When BiCoO3 in Cc is calculated with r2SCAN+U, the largest altermagnetic band splitting is 0.38 eV, the average altermagnetic spin splitting is 0.081 eV and the E(lowest non-altermagnetic order) − E(lowest altermagnetic order) is 57.3 meV per magnetic atom.